Simulation summary

* tetragonal Y2FeIn intermetallic in P4/mmm, tetragonal: r2SCAN meta-GGA free-carrier plasma frequency 3.81 eV, Fermi-surface rms average of vF 4.30 ×10⁵ m/s, product of resistivity and mean free path 17.9 ×10⁻¹⁶ Ω m², minimum plasma frequency 2.99 eV, maximum plasma energy ħω_p 4.16 eV, resistivity × MFP along the best axis 14.8 ×10⁻¹⁶ Ω m²
* SrPd3B in I4mm: r2SCAN meta-GGA free-carrier plasma frequency 4.16 eV, Fermi-surface rms average of vF 5.52 ×10⁵ m/s, product of resistivity and mean free path 17.4 ×10⁻¹⁶ Ω m², minimum plasma frequency 3.68 eV, maximum plasma energy ħω_p 4.99 eV, resistivity × MFP along the best axis 12.1 ×10⁻¹⁶ Ω m²
* tetragonal Tl3Cu2Br2Cl5 in I4/mmm, tetragonal: r2SCAN+U+rVV10 free-carrier plasma frequency 1.75 eV, Fermi-surface rms average of vF 4.26 ×10⁵ m/s, product of resistivity and mean free path 73.9 ×10⁻¹⁶ Ω m², minimum plasma frequency 0.09 eV, maximum plasma energy ħω_p 2.14 eV, resistivity × MFP along the best axis 49.3 ×10⁻¹⁶ Ω m²
* monoclinic La4AgSe2S in P2/m, monoclinic: r2SCAN+rVV10 free-carrier plasma frequency 2.55 eV, Fermi-surface rms average of vF 2.99 ×10⁵ m/s, product of resistivity and mean free path 24.7 ×10⁻¹⁶ Ω m², minimum plasma frequency 2.37 eV, maximum plasma energy ħω_p 2.86 eV, resistivity × MFP along the best axis 20.1 ×10⁻¹⁶ Ω m²
* orthorhombic Cu2BSe3 in Cmc21, orthorhombic: r2SCAN meta-GGA free-carrier plasma frequency 2.48 eV, Fermi-surface rms average of vF 2.62 ×10⁵ m/s, product of resistivity and mean free path 22.4 ×10⁻¹⁶ Ω m², minimum plasma frequency 2.04 eV, maximum plasma energy ħω_p 2.72 eV, resistivity × MFP along the best axis 18.7 ×10⁻¹⁶ Ω m²
* tetragonal Nb3MoMn2 intermetallic in P4/mmm, tetragonal: r2SCAN meta-GGA free-carrier plasma frequency 3.67 eV, Fermi-surface rms average of vF 3.86 ×10⁵ m/s, product of resistivity and mean free path 15.4 ×10⁻¹⁶ Ω m², minimum plasma frequency 1.87 eV, maximum plasma energy ħω_p 4.29 eV, resistivity × MFP along the best axis 11.3 ×10⁻¹⁶ Ω m²
* rhombohedral scandium tin oxide ScSnO2 in R-3m, rhombohedral: r2SCAN meta-GGA free-carrier plasma frequency 6.00 eV, Fermi-surface rms average of vF 13.9 ×10⁵ m/s, product of resistivity and mean free path 19.0 ×10⁻¹⁶ Ω m², minimum plasma frequency 1.08 eV, maximum plasma energy ħω_p 7.30 eV, resistivity × MFP along the best axis 12.8 ×10⁻¹⁶ Ω m²
* orthorhombic francium europium manganese selenide FrEuMnSe3 in Cmcm, orthorhombic: r2SCAN+rVV10 free-carrier plasma frequency 1.29 eV, Fermi-surface rms average of vF 1.87 ×10⁵ m/s, product of resistivity and mean free path 61.7 ×10⁻¹⁶ Ω m², minimum plasma frequency 0.31 eV, maximum plasma energy ħω_p 1.77 eV, resistivity × MFP along the best axis 31.7 ×10⁻¹⁶ Ω m²